Simulation summary

At the r²SCAN with spin-orbit coupling level, rhombohedral HgBi<sub>2</sub>Te<sub>2</sub>Se<sub>2</sub> (space group R-3m, #166) shows a signed inversion gap at the r2SCAN level (positive if normal, negative if inverted) of 0.02 eV. According to r²SCAN with spin-orbit coupling, rhombohedral ThCaN<sub>2</sub> (space group R-3m, #166) has a signed inversion gap at the r2SCAN level (positive if normal, negative if inverted) of 1.33 eV. According to r²SCAN with spin-orbit coupling, tetragonal BiLaSe (space group I4/mmm, #139) has a signed inversion gap at the r2SCAN level (positive if normal, negative if inverted) of 0.52 eV. According to r²SCAN with spin-orbit coupling, rhombohedral CoTlO<sub>2</sub> (space group R-3m, #166) has a signed inversion gap at the r2SCAN level (positive if normal, negative if inverted) of -0.31 eV. According to r²SCAN with spin-orbit coupling, rhombohedral Bi<sub>2</sub>PoTe<sub>2</sub> (space group R-3m, #166) has a signed inversion gap at the r2SCAN level (positive if normal, negative if inverted) of -0.50 eV. According to r²SCAN with spin-orbit coupling, rock-salt GeSe (space group Fm-3m) has a signed inversion gap at the r2SCAN level (positive if normal, negative if inverted) of -0.09 eV. At the r²SCAN with spin-orbit coupling level, cubic RuHfTe (space group F-43m, #216) shows a signed inversion gap at the r2SCAN level (positive if normal, negative if inverted) of 0.48 eV. According to r²SCAN with spin-orbit coupling, half-Heusler IrHfAs has a signed inversion gap at the r2SCAN level (positive if normal, negative if inverted) of -0.29 eV. According to r²SCAN with spin-orbit coupling, tetragonal LaTeCl (space group P4/nmm, #129) has a signed inversion gap at the r2SCAN level (positive if normal, negative if inverted) of 0.69 eV. At the r²SCAN with spin-orbit coupling level, trigonal SnBiTe (space group P-3m1, #164) shows a signed inversion gap at the r2SCAN level (positive if normal, negative if inverted) of -1.02 eV. At the r²SCAN with spin-orbit coupling level, rock-salt thorium(IV) carbide (space group Fm-3m, #225) shows a signed inversion gap at the r2SCAN level (positive if normal, negative if inverted) of -1.88 eV. According to r²SCAN with spin-orbit coupling, tetragonal AuTlS<sub>2</sub> (space group I-42d, #122) has a signed inversion gap at the r2SCAN level (positive if normal, negative if inverted) of -1.43 eV.